(Gd<sub>x</sub>Y<sub>1−x</sub>)<sub>2</sub>Ti<sub>2</sub>O<sub>7</sub> (x = 0.375) in Fd-3m, chemically disordered alloy by r2SCAN meta-GGA -> mean nearest-neighbour Gd–O distance 2.43 Å, mean nearest-neighbour Y–O distance 2.41 Å
Bi<sub>2</sub>Te<sub>2</sub>Se<sub>0.133</sub>S<sub>0.867</sub> in R-3m, chemically disordered alloy by r2SCAN+rVV10 -> mean nearest-neighbour Bi–Se distance 3.07 Å, mean nearest-neighbour Bi–S distance 3.01 Å
(V<sub>x</sub>In<sub>1−x</sub>)<sub>2</sub>O<sub>3</sub> (x = 0.125) in R-3c, chemically disordered alloy by r2SCAN+U -> mean nearest-neighbour V–O distance 2.07 Å, mean nearest-neighbour In–O distance 2.19 Å
Ba<sub>2</sub>V<sub>0.25</sub>Fe<sub>0.75</sub>O<sub>4</sub> in P2<sub>1</sub>/c, chemically disordered alloy by r2SCAN+U -> mean nearest-neighbour V–O distance 1.71 Å, mean nearest-neighbour Fe–O distance 1.82 Å
(Ta<sub>x</sub>Nb<sub>1−x</sub>)<sub>2</sub>GaC (x = 0.75) in P6<sub>3</sub>/mmc, chemically disordered alloy by r2SCAN meta-GGA -> mean nearest-neighbour Ta–C distance 2.17 Å, mean nearest-neighbour Nb–C distance 2.19 Å
Cu<sub>2</sub>GeSe<sub>2.267</sub>S<sub>0.733</sub> in Imm2, chemically disordered alloy by r2SCAN meta-GGA -> mean nearest-neighbour Cu–Se distance 2.40 Å, mean nearest-neighbour Cu–S distance 2.27 Å, mean nearest-neighbour Ge–Se distance 2.43 Å, mean nearest-neighbour Ge–S distance 2.33 Å